Calculated properties

At the LAK level, rock-salt AlAs (Fm-3m) shows a conventional cell volume (8 atoms) of 147.5 Å³.

According to DFT-LDA, ordered Ge0.75Si0.25O2 (Cmmm) has a conventional cell volume of 211.0 Å³, a number of atoms in the cell of 24 and a volume per atom of 8.793 Å³.

At the r2SCAN meta-GGA level, ordered CsGa0.5In0.5I3 (P4/mmm) shows a conventional cell volume (10 atoms) of 431.1 Å³ and a volume per atom of 43.11 Å³.

At the DFT-LDA level, Y3MgC (Pm-3m) shows a conventional cell volume (5 atoms) of 116.3 Å³ and a volume per atom of 23.27 Å³.

According to r2SCAN meta-GGA, Y4CSeS2 (P2/m) has a conventional cell volume (Z = 1) of 166.9 Å³.

At the EAM (force field) level, Pt3Ti (Pmmn) shows a conventional cell volume (Z = 2) of 125.1 Å³.

At the r2SCAN+D3(BJ) level, PbSi2C3 (P3m1) shows a conventional cell volume (Z = 1) of 76.58 Å³ and a volume per atom of 12.76 Å³.

At the r2SCAN+U level, mercurous tungstate (Hg2WO4) (C2/c) shows a conventional cell volume of 458.9 Å³ and a number of formula units Z of 4.

According to optB86b-vdW, alpha-Ti (P63/mmc) has a conventional cell volume (2 atoms) of 33.83 Å³.

At the GGA-PBEsol level, VTa3 (Fm-3m) shows a conventional cell volume of 265.3 Å³, a number of atoms in the cell of 16 and a volume per atom of 16.58 Å³.

According to rev-vdW-DF2, GeAs2CS5 (P3m1) has a conventional cell volume of 164.2 Å³ and a number of formula units Z of 1.

At the r2SCAN+rVV10 level, PbSr3Se4 (Cmcm) shows a conventional cell volume (32 atoms) of 957.8 Å³ and a volume per atom of 29.93 Å³.

According to r2SCAN meta-GGA, platinum trifluoride (PtF3) (R-3c) has a conventional cell volume (hexagonal axes, Z = 6) of 328.9 Å³ and a volume per atom of 13.71 Å³.

At the LAK level, kagome Fe3Sn2 (R-3m) shows a conventional cell volume (hexagonal axes) of 538.2 Å³ and a number of atoms in the cell of 30.

According to PET-MAD-S 1.6 (machine-learned potential), wurtzite lithium bromide has a conventional cell volume (4 atoms) of 99.77 Å³ and a volume per atom of 24.94 Å³.

According to PET-MAD-S 1.6 (machine-learned potential), NbTa3 (Cmcm) has a conventional cell volume of 291.1 Å³ and a number of formula units Z of 4.